Computed values

| crystal | symmetry | case | method | remark | result |
|---|---|---|---|---|---|
| Na4NiPd3O8 | C2/m | - | r2SCAN+U | - | mean spins with what they induce (Ni) 2 μB |
| KLiTcCl6 | P-31c | - | r2SCAN+rVV10 | - | bulk modulus 18 GPa |
| Rh2MnIn | P4/mmm | - | r²SCAN | - | unscreened plasma energy of free electrons 4.57 eV; least unscreened plasma energy over polarisations 4.42 eV; lowest plasmon 12.81 eV; sunlight absorbed by an opaque piece 46 %; daylight through a 10 nm film 28 %; width of hyperbolic range 0.00 eV |
| Co2NiCu | P4mm, no. 99 | - | r²SCAN | - | field gradient Vzz (Ni) -0.77 ×10²¹ V/m²; field gradient's asymmetry (Ni) 0.00; quadrupole coupling size (Ni) 3.03 MHz; highest NQR line (Ni) 1.52 MHz; field gradient Vzz (Cu) 0.04 ×10²¹ V/m²; field gradient's asymmetry (Cu) 0.00 |
| LaMgAuGe2 | I-4m2, no. 119 | - | r²SCAN | - | shear modulus 31.2 GPa; Young's modulus 83.0 GPa; Poisson ratio 0.33; density 7.93 g/cm³; hydrostatic bulk modulus 81.3 GPa; universal anisotropy index 0.49 |
| R3m InSe(0001) on F-43m BeSe(110) | - | - | r2SCAN+rVV10 | - | work of separation 0.220 J/m²; shortest distance across 3.65 Å; interface dipole 0.0106 eV |
| MnGeI4 | C2/m, no. 12 | - | HSE | - | computed least direct gap 2.96 eV; computed band gap with spin-orbit coupling 2.84 eV |
| Cu7Ge | Fm-3m, no. 225 | - | GFN1-xTB (tight binding) | - | bulk modulus 76 GPa |
| MgNi2AsO6 | P1, no. 1 | - | r2SCAN+U | - | energy above hull 47 meV/atom; density 5.42 g/cm³ |
| CaMnPH | P4/nmm, no. 129 | - | r2SCAN shifted to the HSE06 gap | - | computed onset above band gap 0.29 eV; onset of direct absorption at 10 per μm 2.10 eV; direct absorption at 589 nm 10 per μm; efficiency of an ideal solar cell 0.5 μm thick by direct absorption 23.6 % |
| ScF3 | P6/mmm, no. 191 | free holes | r2SCAN + spin-orbit coupling | - | Seebeck coefficient at 900 K (doping 1e+18 per cm³) 870 μV/K; Seebeck coefficient at 900 K (doping 1e+19 per cm³) 672 μV/K; Seebeck coefficient at 900 K (doping 1e+20 per cm³) 474 μV/K; Seebeck coefficient at 900 K (doping 1e+21 per cm³) 276 μV/K |
| Hf4C2AsTe | P-6m2 | - | BEEF-vdW | - | formation energy -0.90 eV per atom |
| Cs6OBr4 | R-3c | - | r2SCAN+rVV10 | - | electron effective mass 0.40 electron masses |
| LaAu2GeSi | I4mm | - | GGA-PBEsol | - | volume 19.7 Å³ per atom |
| Sr2CuO3 | Immm, no. 71 | - | r2SCAN shifted to the HSE06 gap | - | computed onset above band gap 0.33 eV; onset of direct absorption at 10 per μm 3.45 eV; direct absorption at 589 nm 0.00 per μm; efficiency of an ideal solar cell 0.5 μm thick by direct absorption 1.3 % |
| ordered PbZr0.5Ti0.5O3 | R3m, no. 160 | W at an interstitial site | DD-RSH-CAM | further charges may be stable | zero phonon line (hole capture at charge +5) 2.24 eV; mean phonon energy (hole capture at charge +5) 74 meV; emission width at 300 K (hole capture at charge +5) 0.54 eV |